First-principles data

tetragonal CuAl₃As₂Se₂ in P-4m2, #115 by DFT (r2SCAN) => electronic contribution to the dielectric constant from r2SCAN 7.59
monoclinic Li₂PbGeTe₄ in Cm, #8 by r2SCAN+rVV10 => energy separation ΔE to the next valence band 0.33 eV